Simulation summary

chalcopyrite LiGaTe2, p-type transport
functional: r²SCAN+SOC
maximum power factor divided by relaxation time at 300 K: 6.4 ×10¹⁰ W/(m K² s)
maximum power factor divided by relaxation time at 600 K: 21 ×10¹⁰ W/(m K² s)
maximum power factor divided by relaxation time at 900 K: 35 ×10¹⁰ W/(m K² s)

film of Ru(0001) on SnO(001)
functional: r²SCAN+rVV10 with HSE06 band edges
Φ_Bn: -0.05 eV

ordered Cd0.5Zn0.5Se (P-4m2), In_Cd, in the growth that favours it most
functional: r²SCAN+rVV10 with HSE06 band edges
formation energy (charge +1, Fermi level at VBM): -1.17 eV
formation energy (charge 0, Fermi level at VBM): 0.66 eV

V3FeRh2 (Cmmm)
functional: r²SCAN
V 3d PDOS at E_F (states/eV/V atom): 1.16
Fe 3d PDOS at E_F (states/eV/Fe atom): 0.66
Rh 4d PDOS at E_F (states/eV/Rh atom): 0.49